Simulation summary

Sr$_3$PdIn$_3$Ge$_2$ in P$\bar{6}$2m / r²SCAN / bulk modulus B$_0$: 51 GPa
cubic TaN (100) deposited on tetragonal Mo$_2$B (101) / r²SCAN+rVV10 / work of interfacial separation: 4.08 J/m2 / smallest cross-interface atomic separation: 2.05 Å / contact potential: -1.30 eV
Mg$_2$BN$_2$Br in C2/c, T = 300 K / r²SCAN / frequency at which the normalised accumulated lattice thermal conductivity reaches 50%: 85 cm-1 / frequency at which the normalised accumulated lattice thermal conductivity reaches 90%: 318 cm-1
Cs$_4$K$_2$SbAs in P$\bar{6}$m2 / r²SCAN+rVV10 / average electron effective mass: 0.22 m_0
CaWB$_4$ in P6/mmm / r²SCAN / N(E$_F$): 0.17 per eV per atom
Ba$_2$In$_4$Ga$_3$Bi in P$\bar{4}$m2 / r²SCAN / resistivity–mean free path product along the worst axis: 144 ×10⁻¹⁶ Ω m²
MgCO3 in P321, +2% uniaxial strain along [0001], other dimensions held / HSE06 / theoretical smallest valence-to-conduction band gap at the same k-point: 7.176 eV
C$_{10}$H$_{17}$N$_3$PbS$_2$ in P$\bar{1}$ / r²SCAN+rVV10 shifted to the HSE06 gap / static index of refraction (electronic only): 1.99 / ε$_{inf}$: 3.96 / index of refraction at 589 nm: 2.11 / optical anisotropy Δn in the long-wavelength limit: 0.211 / Δn at 589 nm: 0.315 / reciprocal dispersive power: 9.0